Simulation summary

Compound  Symmetry  Theory  Remark  ΔHf [eV per atom]  experimental value
monoclinic InScGe2O7  C2, no. 5  revTPSS  doubtful: it includes the strain energy of another functional's geometry  -2.11  -
Ti4PdHg  P4/mmm  HSE06  -  -0.33  -
rhombohedral LaAlO3  -  r²SCAN  -  -3.62  formation enthalpy = -3588 kJ/mol for La2Al2O6 (298 K)
orthorhombic Hg2BeTe3  Imm2, no. 44  r2SCAN+rVV10  -  -0.23  -
monoclinic Ag2Zn6Al  C2/c, no. 15  r²SCAN  -  0.02  -
orthorhombic TlReO4  Pbcn, no. 60  r2SCAN+rVV10  -  -1.63  -
Cu3Au-type CrPt3  -  RPA@PBEsol  doubtful: it includes the strain energy of another functional's geometry  -0.30  -
LiAgCu2Cl4  I-42m  r²SCAN  -  -0.94  -
tetragonal Rb2NaAuO  P4/mmm, no. 123  PBEsol+D3  -  -0.70  -
Al5C3N  P63/mmc  r²SCAN  -  -0.49  -
monoclinic Li5Mg7  C2/m, no. 12  r²SCAN  -  -0.05  -
monoclinic KCu2H3Se2O10  C2/m, no. 12  r²SCAN  -  -0.98  -
orthorhombic BaPbTi2O6  Pmm2, no. 25  GGA-PBEsol  -  -2.80  -
6H-BaTiO3  -  r²SCAN  -  -3.40  BaTiO3 (P4mm): formation enthalpy = -1659.8 kJ/mol (298 K)
orthorhombic Mg2TeS4  Fdd2, no. 43  r²SCAN  -  -0.87  -
monoclinic MnPtSbO6  Pc, no. 7  r2SCAN+U  -  -1.45  -
tetragonal ZrAuGe2  P4/nmm, no. 129  SevenNet-l3i5 (machine-learned potential)  -  -0.47  -
trigonal Rh7Ir2  P-31m, no. 162  r²SCAN  -  -0.02  -
triclinic Ag2HgGeSeS3  P1, no. 1  r2SCAN+rVV10  -  -0.27  -
Ba5Se2S2Te  Immm  PET-OMat-S (machine-learned potential)  -  -1.98  -
ErSi  Cmcm  r²SCAN  -  -0.90  -
orthorhombic Sc6Ru5Ge  Immm, no. 71  r2SCAN+D3(BJ)-ATM+SOC  doubtful: it includes the strain energy of another functional's geometry  -0.69  -
monoclinic RbKCO3  C2/c, no. 15  r²SCAN  -  -1.91  -
monoclinic Bi2InTe4Cl  C2/m, no. 12  GGA-PBEsol  -  -0.33  -
TlCu2TcCl8  P-1  r2SCAN+U+rVV10  -  -0.90  -
CuNi5Ag6Al4  Fmm2  HSE06  -  -0.06  -
Li2SrAu2Sb2  R-3m  r²SCAN  -  -0.78  -
rhombohedral Ti2Pt2GeSi  R3m, no. 160  LDA  -  -0.96  -
tetragonal YRh2P2  P4/nmm, no. 129  HSE06  doubtful: it includes the strain energy of another functional's geometry  -1.33  -
monoclinic Ir3Cu  C2/m, no. 12  r²SCAN  -  0.06  -
monoclinic Li4Ca3Ge2N6  C2/m, no. 12  r²SCAN  -  -0.80  -
monoclinic Ca2TiTaO6  C2/m, no. 12  r2SCAN+U  -  -3.38  -